DFT results

* F3IO(010) surface (#19), F-terminated, with F, I and O beneath, from the bulk band edges: r2SCAN+rVV10 surface ionization energy 8.30 eV
* FeRuSiTi (#216): r2SCAN shifted to the HSE06 gap coefficient of direct absorption for 589 nm light 8.5 per μm, ideal solar conversion efficiency of a 0.5 micron thick PV cell without phonon-assisted absorption 19.7 %
* BaO7Sr2Ti2 (#139), temperature: 300, mass of: Ba, mass: 87.6: Boltzmann equation in r2SCAN, with Ba's mass set to 87.6 mean fractional linewidth ⟨Γ/ω⟩ at T = 300 K from the phonon BTE (r2SCAN, one element assigned a different mass) 13.76 %
* Al3AsSb2 (#44), at 1.5 GPa: PBE0 calculated band gap 2.34 eV
* Ga5IrNi4 (#123): DFT-r2SCAN plasma frequency 5.77 eV, Fermi velocity vF (rms) 6.44 ×10⁵ m/s, ρ0λ product 9.83 ×10⁻¹⁶ Ω m², minimum unscreened plasma frequency 5.48 eV, largest intraband plasma frequency 5.91 eV, ρλ along the most favorable axis 9.29 ×10⁻¹⁶ Ω m²
* BIr (#187): CHGNet 0.3.0 (machine-learned potential) lowest zone-center optical phonon frequency (negative if imaginary) 146.4 cm⁻¹
* STe3Y4 (#166): r2SCAN+rVV10 unscreened plasma energy of the conduction electrons 2.76 eV, smallest principal Drude plasma energy ħω_p 2.07 eV, lowest plasmon excitation energy 16.29 eV, −ε′/ε″ (633 nm) 0.88, solar energy absorption of an opaque layer 45 %, visible light transmission (VLT) through a 10 nm film 72 %
* GeMg2O4 (#227): DFT-r2SCAN ΔHf -2.58 eV atom⁻¹
* B6Fe12La (#166): DFT-r2SCAN magnetic moment at the La site -0.17 μB, magnetic moment at the B site -0.19 μB
* anatase (O2Ti), +1.5% shear strain between [001] and [110]: vdW-DF-cx strain energy Es 0.152 meV per atom, τ 0.631 GPa
* TaVO5 (P21/c), holes: r2SCAN with spin–orbit coupling thermopower S with 1e+18 carriers/cm³ at 900 K 788 uV/K, thermopower S with 1e+19 carriers/cm³ at 900 K 590 uV/K, thermopower S with 1e+20 carriers/cm³ at 900 K 391 uV/K, thermopower S with 1e+21 carriers/cm³ at 900 K 192 uV/K
* B6O13Zn4 (#217), Cl dopant on an O site, site 2a at 0 0 0: r2SCAN with HSE06 band edges (remark: further charges may be stable) (+/−) defect level above the top of the valence band 4.98 eV
* MnNi10Sn (#12): DFT-PBEsol lowest zone-center optical phonon frequency (negative if imaginary) 108.9 cm⁻¹
* MgS2Te2Zn3 (#160), on the lattice of CdZn3S2Te2: DFT-HSE06 calculated lowest direct bandgap 1.390 eV
* CrFeP (#189): DFT-r2SCAN Fe–P nearest-neighbor distance 2.22 Å, Cr–P nearest-neighbor distance 2.40 Å
* FeSi-type AlPd: DFT-r2SCAN elastic tensor component C11 273 GPa, elastic tensor component C12 113 GPa, elastic tensor component C44 69.7 GPa
* DyFe2Si2 (I4/mmm): DFT-r2SCAN ε′(633 nm) 1.9, imaginary part of the dielectric constant at a wavelength of 633 nm 15
* Pm-3m RuAl(110) on I4/mmm Sr2TiO4(001): r2SCAN+rVV10 shortest nearest-neighbor distance across the interface 1.86 Å, interface dipole Δ 3.09 eV
* O8Pt3Zn2 (#12): DFT-r2SCAN Zn 3d orbital occupancy per atom 9.9, band center ε_3d − E_VBM of occupied Zn states -5.50 eV, Pt 5d orbital occupancy per atom 7.6, band center ε_5d − E_VBM of occupied Pt states -4.03 eV, O 2p orbital occupancy per atom 5.0, band center ε_2p − E_VBM of occupied O states -4.34 eV
* AlInSe2 (Cm): DFT-r2SCAN lowest zone-center optical phonon frequency (negative if imaginary) 23.80 cm⁻¹
* syngenite (K2Ca(SO4)2·H2O): r2SCAN with spin–orbit coupling SOC-corrected r2SCAN band gap 6.32 eV
* AgAl3Y2 (#69): DFT-r2SCAN 400–700 nm absorption cross section per volume of a sphere in water in the small-particle limit 18 μm²/μm³, 700–1350 nm absorption cross section per volume of a sphere in water in the small-particle limit 6.6 μm²/μm³
* Sc3RuAu2 (P4/mmm): DFT-r2SCAN ΔHf -0.81 eV atom⁻¹
* Sb3Sc4Te (#65): r2SCAN+rVV10 E_surf for the lowest-energy termination of the most easily formed face 0.64 J m-2, WF of the most easily formed facet in its most stable termination 3.57 eV